Computed values

When monoclinic Au1 P1 Sr5 (space group P2₁/m, no. 11) is calculated with DFT-r2SCAN, the plasma frequency ωp is 1.54 eV, the root mean square (RMS) electron velocity on the Fermi surface is 2.97 ×10⁵ m/s, the ρ0 × λ is 69.6 ×10⁻¹⁶ Ω m², the plasma frequency along the direction where it is lowest is 0.67 eV, the largest principal plasma frequency is 1.84 eV and the product of resistivity and electron mean free path along the most favourable axis is 45.2 ×10⁻¹⁶ Ω m². When monoclinic Fe2 Se3 (space group C2/m, no. 12) is calculated with DFT-r2SCAN, the plasma frequency ωp is 0.96 eV, the root mean square (RMS) electron velocity on the Fermi surface is 1.97 ×10⁵ m/s, the ρ0 × λ is 116 ×10⁻¹⁶ Ω m², the plasma frequency along the direction where it is lowest is 0.81 eV, the largest principal plasma frequency is 1.16 eV and the product of resistivity and electron mean free path along the most favourable axis is 79.1 ×10⁻¹⁶ Ω m². We ran DFT-r2SCAN on tetragonal Mo1 Rh1 V14 (space group P4/mmm, no. 123) and found that its plasma frequency ωp is 5.87 eV, its root mean square (RMS) electron velocity on the Fermi surface is 3.71 ×10⁵ m/s, its ρ0 × λ is 5.65 ×10⁻¹⁶ Ω m², its plasma frequency along the direction where it is lowest is 5.85 eV, its largest principal plasma frequency is 5.90 eV and its product of resistivity and electron mean free path along the most favourable axis is 5.61 ×10⁻¹⁶ Ω m². When YCuAl (space group P-62m) is calculated with DFT-r2SCAN, the plasma frequency ωp is 3.73 eV, the root mean square (RMS) electron velocity on the Fermi surface is 4.05 ×10⁵ m/s, the ρ0 × λ is 15.4 ×10⁻¹⁶ Ω m², the plasma frequency along the direction where it is lowest is 3.42 eV, the largest principal plasma frequency is 4.27 eV and the product of resistivity and electron mean free path along the most favourable axis is 11.8 ×10⁻¹⁶ Ω m².